Computed values

When Na2Mg2CSe (Pmm2) is calculated with DFT-PBEsol, the volume of the unit cell (Z = 1) is 130.3 Å³.

We ran DFT-r2SCAN on tetragonal CuTcO4 (I-4) and found that its volume of the unit cell (12 atoms) is 247.0 Å³ and its volume per atom is 20.58 Å³.

We ran DFT-r2SCAN on orthorhombic MgTa2O5 (Pca21) and found that its volume of the unit cell is 359.4 Å³ and its number of atoms in the cell is 32.

We ran PET-OMat-S (machine-learned potential) on LaPtGaN (P4/nmm) and found that its volume of the unit cell is 143.5 Å³, its number of formula units Z is 2 and its volume per atom is 17.94 Å³.

We ran DFT-PBEsol on full-Heusler ScPd2Sn and found that its volume of the unit cell is 273.6 Å³ and its number of atoms in the cell is 16.

When AuNb2Se6 (C2/m) is calculated with r²SCAN+rVV10, the volume of the unit cell (18 atoms) is 407.7 Å³.

We ran PET-OMat-S (machine-learned potential) on orthorhombic SrY2Te4 (Cmcm) and found that its volume of the unit cell (Z = 4) is 978.8 Å³.

We ran DFT-r2SCAN on cubic Mg3ZnS4 (P-43m) and found that its volume of the unit cell is 175.0 Å³ and its number of formula units Z is 1.

We ran PET-OMat-S+D3(BJ) (machine-learned potential) on La2O2Se (P-3m1) and found that its volume of the unit cell (Z = 1) is 101.8 Å³.

We ran DFT-HSE06 on orthorhombic GaAl4P4As (Imm2) and found that its volume of the unit cell is 418.1 Å³, its number of atoms in the cell is 20 and its volume per atom is 20.90 Å³.

We ran DFT-PBEsol on cubic SrSnO3 and found that its volume of the unit cell is 67.12 Å³ and its number of formula units Z is 1.

We ran DFT-PBEsol on cubic Na2LiScF6 (Fm-3m) and found that its volume of the unit cell (40 atoms) is 494.6 Å³ and its volume per atom is 12.37 Å³.

When tetragonal ZnAl3 (P4/mmm) is calculated with r²SCAN+D3(BJ)-ATM, the volume of the unit cell (4 atoms) is 61.48 Å³.

When monoclinic ZnScO2 (Pc) is calculated with DFT-r2SCAN, the volume of the unit cell is 1002 Å³, the number of atoms in the cell is 80 and the volume per atom is 12.52 Å³.

We ran PET-OMAD-S (machine-learned potential) on GeSc2SeTe3 (Imm2) and found that its volume of the unit cell (14 atoms) is 372.3 Å³.

We ran DFT (LDA) on cubic NbRhSi (F-43m) and found that its volume of the unit cell (12 atoms) is 196.1 Å³ and its volume per atom is 16.34 Å³.

We ran DFT-PBEsol on monoclinic YNbSe4 (C2/c) and found that its volume of the unit cell (Z = 4) is 572.6 Å³.

We ran DFT-r2SCAN on tetragonal Sc3AuO (I4/mcm) and found that its volume of the unit cell (20 atoms) is 331.6 Å³ and its volume per atom is 16.58 Å³.

We ran r²SCAN+rVV10 on triclinic C12H10ClF3O3 (P-1) and found that its volume of the unit cell (58 atoms) is 600.3 Å³.

When Al is calculated with DFT-PBEsol, the volume of the unit cell is 64.87 Å³ and the number of atoms in the cell is 4.

When monoclinic Pd2Au3Ag (C2/m) is calculated with DFT-r2SCAN, the volume of the unit cell (Z = 2) is 199.1 Å³.

When triclinic YMo16O44 (P1) is calculated with r²SCAN+U, the volume of the unit cell is 952.8 Å³ and the number of atoms in the cell is 61.

We ran DFT-r2SCAN on Mo4RhPt (F-43m) and found that its volume of the unit cell (24 atoms) is 378.0 Å³ and its volume per atom is 15.75 Å³.

We ran DFT-r2SCAN on Mg13TeS12 (C2/m) and found that its volume of the unit cell is 1901 Å³ and its number of formula units Z is 4.

We ran BLYP on rhombohedral Nb2GaP (R-3m) and found that its volume of the unit cell (hexagonal axes, Z = 3) is 219.2 Å³.

We ran DFT-r2SCAN on hexagonal PuMg7B16 (P6/mmm) and found that its volume of the unit cell is 238.8 Å³, its number of atoms in the cell is 24 and its volume per atom is 9.950 Å³.

We ran optB88-vdW on tetragonal Zr2Zn (I4/mmm) and found that its volume of the unit cell (6 atoms) is 123.2 Å³.

We ran SOGGA on RbZn2I5 (C2) and found that its volume of the unit cell is 621.3 Å³ and its number of atoms in the cell is 16.

When CoAl2 (I4/mmm) is calculated with DFT-PBEsol, the volume of the unit cell is 75.33 Å³, the number of atoms in the cell is 6 and the volume per atom is 12.56 Å³.

We ran DFT (LDA) on hexagonal Ti2RuNiAl2 (P-6m2) and found that its volume of the unit cell is 81.91 Å³ and its number of atoms in the cell is 6.

We ran DFT-r2SCAN on monoclinic NaTc3As2 (C2/m) and found that its volume of the unit cell is 433.7 Å³ and its number of formula units Z is 4.

When monoclinic MnPdAu4 (C2/m) is calculated with DFT-r2SCAN, the volume of the unit cell is 202.7 Å³, the number of atoms in the cell is 12 and the volume per atom is 16.89 Å³.